Simulation summary

K2InNpBr8 [P2/m]
functional: r2SCAN+rVV10
calculated minimum vertical gap between the valence and conduction bands: 1.03 eV
calculated SOC-corrected band gap: 0.79 eV

rhombohedral dibismuth triselenide [R-3m]
functional: HSE06
calculated minimum vertical gap between the valence and conduction bands: 0.68 eV
calculated SOC-corrected band gap: 0.10 eV
experiment: band gap = 0.27 eV (tetradymite, 298 K)

BiScS3 [P21/m]
functional: HSE06
calculated minimum vertical gap between the valence and conduction bands: 2.07 eV
calculated SOC-corrected band gap: 1.40 eV
calculated minimum vertical band gap in the presence of SOC: 1.72 eV

Al2OSe2 [R-3m]
functional: HSE06
calculated minimum vertical gap between the valence and conduction bands: 4.29 eV
calculated SOC-corrected band gap: 4.15 eV